Sr-Zn-Al compound SrZn3Al2 (space group P6/mmm)
functional: DFT-r2SCAN
colour CIELAB (L*): 85
colour CIELAB (a*): 1
colour CIELAB (b*): -3
colour CIELAB (C*): 3

BaYAgTeSe2 (space group Cmcm)
functional: r²SCAN+rVV10 shifted to the HSE06 gap
calculated onset above band gap: 0.75 eV
onset of direct absorption at 10 per μm: 3.34 eV
direct absorption at 589 nm: 0.69 per μm
efficiency of an ideal solar cell 0.5 μm thick by direct absorption: 13.4 %

Zr-Pd-Zn compound ZrPd6Zn5 (space group Cmmm)
functional: DFT-r2SCAN
nearest neighbours (Pd–Zn): 2.62 Å
nearest neighbours (Zr–Pd): 2.74 Å

Sr-Ca-Ga compound Sr2CaGa2 (space group P4/mbm)
functional: DFT-r2SCAN
net magnetic moment: 0.05 μB/atom